First-principles data

At the DD-RSH-CAM level, Sn on Sr's site in SrSnO3 (Imma) (remark: further charges may be stable; The perfect crystal gains by a distortion that a defect or a carrier set off in another calculation, so it is probably unstable at 0 K, and these numbers are for the undistorted form) shows a charge-state transition level (2+/0) referenced to the VBM of 3.26 eV and a charge-state transition level (2+/0) under the CBM of 1.56 eV.

At the r2SCAN+rVV10 with HSE06 band edges level, a vacancy on the calcium sublattice in rock-salt CaSe shows a charge-state transition level (1−/2−) referenced to the VBM of 0.84 eV and a charge-state transition level (1−/2−) under the CBM of 2.13 eV.

According to hybrid DFT (HSE06), zirconium replacing aluminum in α-Al₂O₃ has a charge-state transition level (1+/0) referenced to the VBM of 6.14 eV, a charge-state transition level (1+/0) under the CBM of 1.96 eV, a charge-state transition level (0/1−) referenced to the VBM of 7.37 eV, a charge-state transition level (0/1−) under the CBM of 0.73 eV, a charge-state transition level (1−/2−) referenced to the VBM of 8.04 eV and a charge-state transition level (1−/2−) under the CBM of 0.05 eV.

According to hybrid DFT (HSE06), Ga vacancy in BaGa2As2 (P21/c) (site 4e at 0.44 0.01 0.76) has a charge-state transition level (1−/3−) referenced to the VBM of 1.10 eV and a charge-state transition level (1−/3−) under the CBM of 0.63 eV.

According to r2SCAN with HSE06 band edges, Li on Ca's site in beta-Ca2SiO4 (P21/c) (site 4e at 0.3 0.66 0.57) (remark: further charges may be stable) has a charge-state transition level (0/1−) referenced to the VBM of 1.50 eV and a charge-state transition level (0/1−) under the CBM of 5.15 eV.

At the DD-RSH-CAM level, an interstitial hydrogen atom in sulvanite-type NbCu₃Te₄ shows a charge-state transition level (1+/0) referenced to the VBM of 0.65 eV, a charge-state transition level (1+/0) under the CBM of 0.98 eV, a charge-state transition level (0/1−) referenced to the VBM of 0.80 eV and a charge-state transition level (0/1−) under the CBM of 0.83 eV.

At the DD-RSH-CAM level, Zn vacancy in Zn3InGaO6 (R3m) (site 3a at 0 0 0.12) shows a charge-state transition level (1+/1−) referenced to the VBM of 1.99 eV, a charge-state transition level (1+/1−) under the CBM of 2.22 eV, a charge-state transition level (1−/2−) referenced to the VBM of 2.71 eV and a charge-state transition level (1−/2−) under the CBM of 1.49 eV.

According to hybrid DFT (HSE06), an yttrium interstitial in WY₆O₁₂ (R3̄) (remark: further charges may be stable) has a charge-state transition level (3+/2+) referenced to the VBM of 2.84 eV, a charge-state transition level (3+/2+) under the CBM of 1.69 eV, a charge-state transition level (2+/1+) referenced to the VBM of 3.64 eV and a charge-state transition level (2+/1+) under the CBM of 0.89 eV.

At the r2SCAN+rVV10 with HSE06 band edges level, S on Cl's site in C21H14BrClN2 (P-1) (remark: Its formation energy is below zero at every Fermi level, so either the crystal takes up this defect in bulk, or a competing phase that would limit it isn't listed) shows a charge-state transition level (0/1−) referenced to the VBM of 2.19 eV and a charge-state transition level (0/1−) under the CBM of 1.83 eV.

At the r2SCAN with HSE06 band edges level, manganese replacing yttrium in AlYO₃ perovskite shows a charge-state transition level (3+/1+) referenced to the VBM of 0.49 eV, a charge-state transition level (3+/1+) under the CBM of 6.87 eV, a charge-state transition level (1+/0) referenced to the VBM of 1.60 eV, a charge-state transition level (1+/0) under the CBM of 5.76 eV, a charge-state transition level (0/1−) referenced to the VBM of 2.33 eV and a charge-state transition level (0/1−) under the CBM of 5.03 eV.

According to hybrid DFT (HSE06), chromium replacing tellurium in BaGeTeO₆ (P312) has a charge-state transition level (2+/0) referenced to the VBM of 0.97 eV, a charge-state transition level (2+/0) under the CBM of 4.05 eV, a charge-state transition level (0/1−) referenced to the VBM of 1.84 eV, a charge-state transition level (0/1−) under the CBM of 3.19 eV, a charge-state transition level (1−/2−) referenced to the VBM of 3.31 eV and a charge-state transition level (1−/2−) under the CBM of 1.71 eV.

According to DD-RSH-CAM, potassium replacing barium in 9R perovskite BaSiO₃ (Wyckoff 6c, x = 0, y = 0, z = 0.21) (remark: further charges may be stable) has a charge-state transition level (0/1−) referenced to the VBM of 1.55 eV and a charge-state transition level (0/1−) under the CBM of 5.33 eV.

According to hybrid DFT (HSE06), aluminum replacing zinc in Zn₂MgS₃ (Imm2) has a charge-state transition level (1+/0) referenced to the VBM of 3.64 eV and a charge-state transition level (1+/0) under the CBM of 0.05 eV.

According to DD-RSH-CAM, bromine replacing sulfur in AgPS (Pnma) has a charge-state transition level (1+/0) referenced to the VBM of 0.56 eV, a charge-state transition level (1+/0) under the CBM of 0.43 eV, a charge-state transition level (0/1−) referenced to the VBM of 0.70 eV and a charge-state transition level (0/1−) under the CBM of 0.30 eV.

At the hybrid DFT (HSE06) level, terbium replacing lead in Ti₂PbO₆ (C2/m) (remark: further charges may be stable; 4f levels left out) shows a charge-state transition level (2+/1−) referenced to the VBM of 0.72 eV and a charge-state transition level (2+/1−) under the CBM of 1.50 eV.

At the DFT (r2SCAN) level, copper replacing zirconium in non-crystalline Zr₃₃.₃₃O₆₆.₆₇ (at.%) (averaged over sites) (remark: the same calculation in HSE06 failed its lab check; a learned potential made the glass) shows a charge-state transition level (1−/2−) referenced to the VBM of 1.19 eV, a charge-state transition level (2−/3−) referenced to the VBM of 2.67 eV and a charge-state transition level (0/2−) referenced to the VBM of 0.78 eV.

According to hybrid DFT (HSE06), carbon replacing oxygen in Be₃SrO₄ (P6̄2c) (2d (2/3, 1/3, z) with z = 0.25) (remark: further charges may be stable) has a charge-state transition level (4+/3+) referenced to the VBM of 1.03 eV, a charge-state transition level (4+/3+) under the CBM of 4.69 eV, a charge-state transition level (3+/2+) referenced to the VBM of 1.64 eV, a charge-state transition level (3+/2+) under the CBM of 4.08 eV, a charge-state transition level (2+/1+) referenced to the VBM of 1.98 eV and a charge-state transition level (2+/1+) under the CBM of 3.75 eV.

At the r2SCAN+rVV10 with HSE06 band edges level, iron replacing molybdenum in 3R-MoSe₂ (R3m) shows a charge-state transition level (2−/3−) referenced to the VBM of 1.25 eV and a charge-state transition level (2−/3−) under the CBM of 0.16 eV.

At the hybrid DFT (HSE06) level, Se on Cd's site in MgCd3Se4 (P-43m) shows a charge-state transition level (2+/1+) referenced to the VBM of 0.31 eV, a charge-state transition level (2+/1+) under the CBM of 1.73 eV, a charge-state transition level (1+/0) referenced to the VBM of 0.63 eV, a charge-state transition level (1+/0) under the CBM of 1.41 eV, a charge-state transition level (0/1−) referenced to the VBM of 1.89 eV and a charge-state transition level (0/1−) under the CBM of 0.14 eV.

At the hybrid DFT (HSE06) level, lithium replacing magnesium in MgSrBaSi₂O₇ (P2₁) (remark: further charges may be stable) shows a charge-state transition level (0/1−) referenced to the VBM of 1.13 eV and a charge-state transition level (0/1−) under the CBM of 5.17 eV.

According to r2SCAN with HSE06 band edges, chlorine replacing oxygen in MgBi₂O₄ (C2/m) (site multiplicity 4, Wyckoff letter i, coordinates 0.38, 0, 0.55) has a charge-state transition level (1+/0) referenced to the VBM of 2.90 eV, a charge-state transition level (1+/0) under the CBM of 0.33 eV, a charge-state transition level (0/1−) referenced to the VBM of 3.00 eV and a charge-state transition level (0/1−) under the CBM of 0.23 eV.

According to hybrid DFT (HSE06), fluorine replacing oxygen in VTaO₅ (P2₁/c) (4e Wyckoff site, (x, y, z) = (0.01, 0.52, 0.26)) (remark: further charges may be stable) has a charge-state transition level (1+/0) referenced to the VBM of 3.09 eV and a charge-state transition level (1+/0) under the CBM of 0.52 eV.

At the DD-RSH-CAM level, a vacancy on the sulfur sublattice in Ga₂TeS₂ (I4₁md) shows a charge-state transition level (2+/0) referenced to the VBM of 0.78 eV, a charge-state transition level (2+/0) under the CBM of 2.70 eV, a charge-state transition level (0/1−) referenced to the VBM of 2.35 eV, a charge-state transition level (0/1−) under the CBM of 1.13 eV, a charge-state transition level (1−/2−) referenced to the VBM of 2.49 eV and a charge-state transition level (1−/2−) under the CBM of 0.99 eV.

According to r2SCAN+rVV10 with HSE06 band edges, O on Bi's site in Ba2CaBi2 (Cmc21) (site 4a at 0 0.18 0.74) has a charge-state transition level (1+/0) referenced to the VBM of 0.98 eV and a charge-state transition level (1+/0) under the CBM of 0.38 eV.

According to r2SCAN+rVV10 with HSE06 band edges, lithium replacing cadmium in BeCd₃Se₄ (P4̄3m) (remark: further charges may be stable) has a charge-state transition level (0/1−) referenced to the VBM of 0.32 eV and a charge-state transition level (0/1−) under the CBM of 1.80 eV.

According to r2SCAN with HSE06 band edges, cerium replacing indium in GaIn₃O₆ (R3̄) (remark: further charges may be stable) has a charge-state transition level (1+/0) referenced to the VBM of 2.08 eV and a charge-state transition level (1+/0) under the CBM of 0.91 eV.

At the hybrid DFT (HSE06) level, Nb vacancy in GaNbO4 (C2/m) (remark: further charges may be stable) shows a charge-state transition level (3+/0) referenced to the VBM of 1.24 eV, a charge-state transition level (3+/0) under the CBM of 3.88 eV, a charge-state transition level (0/1−) referenced to the VBM of 2.11 eV, a charge-state transition level (0/1−) under the CBM of 3.01 eV, a charge-state transition level (1−/2−) referenced to the VBM of 2.90 eV and a charge-state transition level (1−/2−) under the CBM of 2.22 eV.

At the hybrid DFT (HSE06) level, an aluminum-on-cadmium antisite defect in MoAl₆Cd₄O₁₆ (I4̄3m) shows a charge-state transition level (1+/0) referenced to the VBM of 4.59 eV and a charge-state transition level (1+/0) under the CBM of 0.16 eV.

At the hybrid DFT (HSE06) level, the oxygen–germanium complex (O_{N}–Ge_{Si}) in β-Si₃N₄ shows a charge-state transition level (1+/1−) referenced to the VBM of 2.97 eV and a charge-state transition level (1+/1−) under the CBM of 2.80 eV.

At the r2SCAN with HSE06 band edges level, interstitial In in In2S3 (I41/amd) (remark: further charges may be stable) shows a charge-state transition level (3+/2+) referenced to the VBM of 1.72 eV, a charge-state transition level (3+/2+) under the CBM of 0.15 eV, a charge-state transition level (2+/1+) referenced to the VBM of 1.80 eV, a charge-state transition level (2+/1+) under the CBM of 0.07 eV, a charge-state transition level (1+/0) referenced to the VBM of 1.85 eV and a charge-state transition level (1+/0) under the CBM of 0.02 eV.

According to DD-RSH-CAM, aluminum replacing magnesium in ZnMg₂S₃ (Cc) (Wyckoff position 4a (0, 0.08, 0)) has a charge-state transition level (1+/1−) referenced to the VBM of 4.65 eV and a charge-state transition level (1+/1−) under the CBM of 0.40 eV.

According to hybrid DFT (HSE06), an interstitial hydrogen atom in In₄As₃P (Pmm2) has a charge-state transition level (1+/0) referenced to the VBM of 0.64 eV and a charge-state transition level (1+/0) under the CBM of 0.00 eV.